Computed values

tetragonal HfZrNb2Si2 in I4mm, (100) slab, 7.6 Å thin film by vdW-DF3-opt1 (remark: doubtful: it includes the strain energy of another functional's geometry) → surface energy 2.6 J/m2
CsTaSeS2 in Cmc21, (100) surface by r2SCAN+rVV10 → surface energy 0.3 J/m2
rhombohedral LiSn3BiTe5 in R3m, (11-20) slab, 4.4 Å thin film by N12 (remark: doubtful: it includes the strain energy of another functional's geometry) → surface energy 0.1 J/m2
YAg4Al2 in I4/mmm, (110) surface by DFT (r2SCAN) → surface energy 1.1 J/m2
(S4)(S6)(As4O6)2 in Cm, (31-1) surface by r2SCAN+rVV10 → surface energy 0.1 J/m2
orthorhombic KBaBiUO7 in Imma, (100) slab by DFT (r2SCAN) (remark: may be polar) → surface energy 0.9 J/m2
orthorhombic TiSnS3 in Pnma, (100) slab, top layer Sn, then S, S, Ti and S by r2SCAN+rVV10 → surface energy 0.4 J/m2
tetragonal KYTe4 in P4/nbm, (001) slab by r2SCAN+rVV10 (remark: may be polar) → surface energy 0.6 J/m2
monoclinic Zr36Ni11BiN12 in Pm, (011) slab, ISPIN = 1 by DFT (r2SCAN) → surface energy 1.4 J/m2
Li3ZnF6 in R3, (10-17) surface by r2SCAN+rVV10 → surface energy 0.5 J/m2
rhombohedral Hf4N3 in R-3m, (10-17) slab by DFT (r2SCAN) → surface energy 1.8 J/m2
Y3AlH4 in P4/mmm, (101) surface by DFT (r2SCAN) → surface energy 1.2 J/m2
cubic Tl2Mn2O7 in Fd-3m, (110) slab by DFT (r2SCAN) → surface energy 1.2 J/m2
monoclinic ZrTi12Sn3O32 in C2, (011) slab by DFT (r2SCAN) → surface energy 1.2 J/m2
tetragonal BiTi11N11 in P4/nmm, (001) slab by DFT (r2SCAN) → surface energy 0.1 J/m2
monoclinic Li3Zn2SbO6 in C2/m, (131) slab by DFT (r2SCAN) → surface energy 0.9 J/m2